formula & symmetry & theory & volume [Å³ per atom] \\
\hline
Zr5Ni2Al & I4/mmm & DFT-r2SCAN & 18.6 \\
Nb2CoSi2 & Immm & DFT-r2SCAN & 14.0 \\